{"formula": "Y₂LuN₃", "sg": "Imm2", "xc": "HSE06", "cell volume V (12 atoms) [Å³]": 212.3}
{"formula": "P₂Te₃", "sg": "C2/m", "xc": "HSE06+D3(BJ)", "cell volume V [Å³]": 493.5, "number of formula units Z": 4}